## YN (yttrium nitride) [P63/mmc]
PBEsol results
unit cell volume: 67.06 Å³
number of atoms in the cell: 4
volume per atom: 16.77 Å³

## ordered W0.5Mo0.5O2 [Cmmm]
PBEsol results
unit cell volume (12 atoms): 131.0 Å³

## Co2Pt3Ni2 [I4mm]
PBEsol results
unit cell volume: 176.0 Å³
number of formula units Z: 2
volume per atom: 12.57 Å³

## Ga5PAsSb3 [Imm2]
r²SCAN results
unit cell volume: 514.6 Å³
number of atoms in the cell: 20

## CaHfTe3 [Pnma]
PBEsol results
unit cell volume: 593.1 Å³
number of atoms in the cell: 20
volume per atom: 29.65 Å³

## Al2NP [R3m]
PBE results
unit cell volume (hexagonal axes): 183.4 Å³
number of atoms in the cell: 12

## ordered Hf0.5Ti0.5Si [P21/m]
SevenNet-0 (machine-learned potential) results
unit cell volume: 129.3 Å³
number of atoms in the cell: 8

## Pr2CCl2 [R-3m]
r²SCAN+rVV10 results
unit cell volume (hexagonal axes): 373.8 Å³
number of formula units Z: 3

## Ca3Ti2SnO9 [Amm2]
MACE-MPA-0 (machine-learned potential) results
unit cell volume: 460.8 Å³
number of atoms in the cell: 30
volume per atom: 15.36 Å³

## scheelite-type CaMoO4 [I41/a]
MACE-MPA-0 (machine-learned potential) results
unit cell volume: 330.9 Å³
number of atoms in the cell: 24

## TaPd [Pm-3m]
LDA results
unit cell volume: 31.70 Å³
number of formula units Z: 1

## CoSn [P63/mmc]
PBEsol results
unit cell volume: 65.79 Å³
number of atoms in the cell: 4

## FeNiSi2 [P21]
PBE results
unit cell volume: 88.91 Å³
number of atoms in the cell: 8
volume per atom: 11.11 Å³

## Li2PtAl [F-43m]
optB88-vdW results
unit cell volume (16 atoms): 222.6 Å³
volume per atom: 13.91 Å³

## KLaCo2O6 [P4/mmm]
MACE-MPA-0 (machine-learned potential) results
unit cell volume (Z = 1): 115.5 Å³

## ScNbTc [P4/nmm]
r²SCAN+rVV10 results
unit cell volume: 109.3 Å³
number of atoms in the cell: 6
volume per atom: 18.22 Å³

## Bi2IrVTe6 [P-1]
r²SCAN+rVV10 results
unit cell volume (40 atoms): 1179 Å³

## MoReS4 [Pmma]
PBE+D3(BJ) results
unit cell volume: 203.7 Å³
number of formula units Z: 2

## Hf2Ir2CoNiAl2 [P-4m2]
SevenNet-l3i5 (machine-learned potential) results
remark: doubtful: it relaxed to a cell whose proportions differ from the given one's by over 8%
unit cell volume: 119.9 Å³
number of formula units Z: 1

## CdAlCl4 [P-1]
r²SCAN+D3(BJ) results
unit cell volume: 320.4 Å³
number of formula units Z: 2
volume per atom: 26.70 Å³

## PrMnB4 [I4/mmm]
r²SCAN results
unit cell volume (Z = 8): 535.2 Å³

## AsTeSe4 [C2/m]
r²SCAN+D4 results
unit cell volume (Z = 2): 302.4 Å³
volume per atom: 25.20 Å³

## Mg2HgZnS4 [P3m1]
PET-MAD-S 1.6+D3(BJ) (machine-learned potential) results
unit cell volume: 179.0 Å³
number of formula units Z: 1
volume per atom: 22.37 Å³

## FeTiAsSe2 [P21/m]
r²SCAN+rVV10 results
unit cell volume (10 atoms): 213.8 Å³

## HoAu2 [I4/mmm]
r²SCAN results
unit cell volume (6 atoms): 122.6 Å³
volume per atom: 20.44 Å³

## CdS (cadmium sulfide) [P63/mmc]
r²SCAN+rVV10 results
unit cell volume (Z = 4): 161.1 Å³

## Mg3NSb [Pm-3m]
LDA results
unit cell volume (5 atoms): 81.44 Å³

## RuTe2 [Pa-3]
r²SCAN results
unit cell volume: 267.3 Å³
number of atoms in the cell: 12
volume per atom: 22.28 Å³

## Sc3Si4Bi3 [P63/mmc]
r²SCAN+rVV10 results
unit cell volume: 452.6 Å³
number of atoms in the cell: 20

## Ga2SiS [I-42d]
rev-vdW-DF2 results
unit cell volume (Z = 4): 351.2 Å³
volume per atom: 21.95 Å³

## LiVO3 (lithium metavanadate) [R3c]
r²SCANh results
unit cell volume (hexagonal axes, 30 atoms): 280.5 Å³
volume per atom: 9.350 Å³

## UPt2 [Cmcm]
optPBE-vdW results
remark: doubtful
unit cell volume: 237.4 Å³
number of atoms in the cell: 12